DFT results

Sn<sub>2</sub>B<sub>2</sub>O<sub>5</sub> (space group No. 1), electron transport | HSE06 with spin–orbit coupling | Seebeck coefficient S at T = 600 K and doping concentration 1e+18 cm⁻³: -630 μV K⁻¹ | Seebeck coefficient S at T = 600 K and doping concentration 1e+19 cm⁻³: -433 μV K⁻¹ | Seebeck coefficient S at T = 600 K and doping concentration 1e+20 cm⁻³: -241 μV K⁻¹ | Seebeck coefficient S at T = 600 K and doping concentration 1e+21 cm⁻³: -84 μV K⁻¹
CuAlCOCl4 (space group P-1), electrons | r2SCAN with spin–orbit coupling (remark: The electrons are so heavy that they may hop rather than move in bands, which the calculation assumes) | Seebeck coefficient S at T = 600 K and doping concentration 1e+18 cm⁻³: -829 μV K⁻¹ | Seebeck coefficient S at T = 600 K and doping concentration 1e+19 cm⁻³: -630 μV K⁻¹ | Seebeck coefficient S at T = 600 K and doping concentration 1e+20 cm⁻³: -432 μV K⁻¹ | Seebeck coefficient S at T = 600 K and doping concentration 1e+21 cm⁻³: -233 μV K⁻¹
Ca<sub>4</sub>Cu<sub>3</sub>Zn<sub>2</sub>P<sub>5</sub> (space group No. 194), holes | HSE06 with spin–orbit coupling | Seebeck coefficient S at T = 600 K and doping concentration 1e+18 cm⁻³: 458 μV K⁻¹ | Seebeck coefficient S at T = 600 K and doping concentration 1e+19 cm⁻³: 296 μV K⁻¹ | Seebeck coefficient S at T = 600 K and doping concentration 1e+20 cm⁻³: 106 μV K⁻¹
strontium zirconium oxide (space group No. 74), electron transport | r2SCAN with spin–orbit coupling | Seebeck coefficient S at T = 600 K and doping concentration 1e+18 cm⁻³: -578 μV K⁻¹ | Seebeck coefficient S at T = 600 K and doping concentration 1e+19 cm⁻³: -381 μV K⁻¹ | Seebeck coefficient S at T = 600 K and doping concentration 1e+20 cm⁻³: -199 μV K⁻¹ | Seebeck coefficient S at T = 600 K and doping concentration 1e+21 cm⁻³: -99 μV K⁻¹
chalcopyrite BeSiAs2 (space group I-42d), electrons | r2SCAN with spin–orbit coupling | Seebeck coefficient S at T = 600 K and doping concentration 1e+18 cm⁻³: -593 μV K⁻¹ | Seebeck coefficient S at T = 600 K and doping concentration 1e+19 cm⁻³: -396 μV K⁻¹ | Seebeck coefficient S at T = 600 K and doping concentration 1e+20 cm⁻³: -209 μV K⁻¹ | Seebeck coefficient S at T = 600 K and doping concentration 1e+21 cm⁻³: -76 μV K⁻¹
Cu2CdSnTe4 (space group I-42m), electrons | HSE06 with spin–orbit coupling | Seebeck coefficient S at T = 600 K and doping concentration 1e+18 cm⁻³: -444 μV K⁻¹ | Seebeck coefficient S at T = 600 K and doping concentration 1e+19 cm⁻³: -270 μV K⁻¹ | Seebeck coefficient S at T = 600 K and doping concentration 1e+20 cm⁻³: -108 μV K⁻¹ | Seebeck coefficient S at T = 600 K and doping concentration 1e+21 cm⁻³: -40 μV K⁻¹
In<sub>2</sub>AlAsSe<sub>3</sub> (space group No. 8), electron transport | r2SCAN with spin–orbit coupling | Seebeck coefficient S at T = 600 K and doping concentration 1e+18 cm⁻³: -349 μV K⁻¹ | Seebeck coefficient S at T = 600 K and doping concentration 1e+19 cm⁻³: -168 μV K⁻¹ | Seebeck coefficient S at T = 600 K and doping concentration 1e+20 cm⁻³: -65 μV K⁻¹
tetragonal dizinc titanate, electron transport | r2SCAN with spin–orbit coupling | Seebeck coefficient S at T = 600 K and doping concentration 1e+18 cm⁻³: -670 μV K⁻¹ | Seebeck coefficient S at T = 600 K and doping concentration 1e+19 cm⁻³: -472 μV K⁻¹ | Seebeck coefficient S at T = 600 K and doping concentration 1e+20 cm⁻³: -278 μV K⁻¹ | Seebeck coefficient S at T = 600 K and doping concentration 1e+21 cm⁻³: -109 μV K⁻¹
monoclinic magnesium tungsten oxide, electron transport | HSE06 with spin–orbit coupling | Seebeck coefficient S at T = 600 K and doping concentration 1e+18 cm⁻³: -735 μV K⁻¹ | Seebeck coefficient S at T = 600 K and doping concentration 1e+19 cm⁻³: -537 μV K⁻¹ | Seebeck coefficient S at T = 600 K and doping concentration 1e+20 cm⁻³: -342 μV K⁻¹ | Seebeck coefficient S at T = 600 K and doping concentration 1e+21 cm⁻³: -168 μV K⁻¹
hexagonal perovskite RbMgH3 (space group P63/mmc), holes | r2SCAN with spin–orbit coupling | Seebeck coefficient S at T = 600 K and doping concentration 1e+18 cm⁻³: 677 μV K⁻¹ | Seebeck coefficient S at T = 600 K and doping concentration 1e+19 cm⁻³: 479 μV K⁻¹ | Seebeck coefficient S at T = 600 K and doping concentration 1e+20 cm⁻³: 284 μV K⁻¹ | Seebeck coefficient S at T = 600 K and doping concentration 1e+21 cm⁻³: 109 μV K⁻¹
gallium orthotantalate (space group No. 12), holes | r2SCAN with spin–orbit coupling | Seebeck coefficient S at T = 600 K and doping concentration 1e+18 cm⁻³: 813 μV K⁻¹ | Seebeck coefficient S at T = 600 K and doping concentration 1e+19 cm⁻³: 615 μV K⁻¹ | Seebeck coefficient S at T = 600 K and doping concentration 1e+20 cm⁻³: 417 μV K⁻¹ | Seebeck coefficient S at T = 600 K and doping concentration 1e+21 cm⁻³: 219 μV K⁻¹
CaZn<sub>2</sub>F<sub>6</sub> (space group No. 12), electron transport | r2SCAN with spin–orbit coupling | Seebeck coefficient S at T = 600 K and doping concentration 1e+18 cm⁻³: -508 μV K⁻¹ | Seebeck coefficient S at T = 600 K and doping concentration 1e+19 cm⁻³: -312 μV K⁻¹ | Seebeck coefficient S at T = 600 K and doping concentration 1e+20 cm⁻³: -135 μV K⁻¹
Au<sub>3</sub>P<sub>11</sub> (space group No. 8), electron transport | HSE06 with spin–orbit coupling | Seebeck coefficient S at T = 600 K and doping concentration 1e+18 cm⁻³: -621 μV K⁻¹ | Seebeck coefficient S at T = 600 K and doping concentration 1e+19 cm⁻³: -424 μV K⁻¹ | Seebeck coefficient S at T = 600 K and doping concentration 1e+20 cm⁻³: -233 μV K⁻¹ | Seebeck coefficient S at T = 600 K and doping concentration 1e+21 cm⁻³: -75 μV K⁻¹
antimony(III) sulfide (space group No. 14), holes | r2SCAN with spin–orbit coupling | Seebeck coefficient S at T = 600 K and doping concentration 1e+18 cm⁻³: 689 μV K⁻¹ | Seebeck coefficient S at T = 600 K and doping concentration 1e+19 cm⁻³: 491 μV K⁻¹ | Seebeck coefficient S at T = 600 K and doping concentration 1e+20 cm⁻³: 296 μV K⁻¹ | Seebeck coefficient S at T = 600 K and doping concentration 1e+21 cm⁻³: 119 μV K⁻¹
Ba<sub>2</sub>GaHP<sub>4</sub>O<sub>14</sub> (space group No. 2), electron transport | r2SCAN with spin–orbit coupling | Seebeck coefficient S at T = 600 K and doping concentration 1e+18 cm⁻³: -498 μV K⁻¹ | Seebeck coefficient S at T = 600 K and doping concentration 1e+19 cm⁻³: -302 μV K⁻¹ | Seebeck coefficient S at T = 600 K and doping concentration 1e+20 cm⁻³: -127 μV K⁻¹
CaYAgSe<sub>3</sub> (space group No. 11), holes | HSE06 with spin–orbit coupling | Seebeck coefficient S at T = 600 K and doping concentration 1e+18 cm⁻³: 602 μV K⁻¹ | Seebeck coefficient S at T = 600 K and doping concentration 1e+19 cm⁻³: 404 μV K⁻¹ | Seebeck coefficient S at T = 600 K and doping concentration 1e+20 cm⁻³: 210 μV K⁻¹ | Seebeck coefficient S at T = 600 K and doping concentration 1e+21 cm⁻³: 49 μV K⁻¹